- tetragonal Sc-Rh-Cu compound Sc4Rh3Cu (space group P4/mmm, tetragonal): r2SCAN+SOC DOS within ~0.4 eV of E_F 0.451 states/eV per atom
- CsCl-type TiRu: DFT (LDA) DOS within ~0.4 eV of E_F 0.312 states/eV per atom
- cubic Y-Pd-Ag compound Y2PdAg (space group Fm-3m, cubic): DFT (r2SCAN) DOS within ~0.4 eV of E_F 0.653 states/eV per atom
- tetragonal Y-Ag-Al compound Y3Ag2Al (space group P4/mmm, tetragonal), lead on the silver site, substitution level 1/8: DFT (r2SCAN) DOS within ~0.4 eV of E_F 0.637 states/eV per atom
- rhombohedral Sc2TeS (space group R3m, rhombohedral): DFT (LDA) DOS within ~0.4 eV of E_F 0.387 states/eV per atom
- CoMn (space group P4/mmm): rMS-RPBEl DOS within ~0.4 eV of E_F 1.153 states/eV per atom, maximum spin magnetic moment on a single atom 2.423 μ_B
- rhombohedral La-Y-Fe compound LaY2Fe9 (space group R-3m, rhombohedral), neutral iron-on-yttrium antisite, 36-atom simulation cell: SCAN+rVV10 DOS within ~0.4 eV of E_F 0.793 states/eV per atom, spin polarisation near the Fermi level -57.40 %, M_tot per cell 62.7 μ_B, maximum spin magnetic moment on a single atom 3.062 μ_B
- γ-Cu9Al4, neutral aluminum vacancy defect (11-fold site), 52-atom simulation cell: DFT (r2SCAN) DOS within ~0.4 eV of E_F 0.229 states/eV per atom
- monoclinic Cr3N2 (chromium nitride) (space group C2/m, monoclinic), carbon on the nitrogen site (site 2 of 3), substitution level 1/18: DFT (PBEsol) DOS within ~0.4 eV of E_F 0.818 states/eV per atom
- orthorhombic Mg-La-Rh-Ag compound Mg4La2RhAg (space group Amm2, orthorhombic), yttrium on the lanthanum site (13-fold site), substitution level 1/8: DFT (PBEsol) DOS within ~0.4 eV of E_F 0.609 states/eV per atom
- tetragonal Mg-Cd-Sc-Ag compound MgCdSc3Ag (space group I4/mmm, tetragonal), +1% (110) biaxial strain: DFT (PBEsol) DOS within ~0.4 eV of E_F 1.027 states/eV per atom, strain energy 1.279 meV/atom, average of the two in-plane principal stresses (tension taken as positive) 0.943 GPa
- monoclinic Ti11Sb5 (titanium antimonide) (space group C2, monoclinic), neutral nitrogen in an interstitial position, 32-atom simulation cell: hybrid DFT (HSE06) DOS within ~0.4 eV of E_F 0.565 states/eV per atom
- VB (space group Pnma): DFT (LDA) DOS within ~0.4 eV of E_F 0.307 states/eV per atom
- trigonal Co2AlSi2 (cobalt aluminum silicide) (space group P-3m1, trigonal), lithium on the aluminum site, x_Li = 25%: hybrid DFT (HSE06) DOS within ~0.4 eV of E_F 0.318 states/eV per atom
- trigonal Ta2MoSi2C5 (space group P3m1, trigonal), niobium on the tantalum site (site 1 of 2), x_Nb = 25%: v2-sregTM DOS within ~0.4 eV of E_F 0.434 states/eV per atom
- tetragonal V-Pd-Au-Ni compound V2PdAuNi8 (space group P-4m2, tetragonal): rVV10 DOS within ~0.4 eV of E_F 1.042 states/eV per atom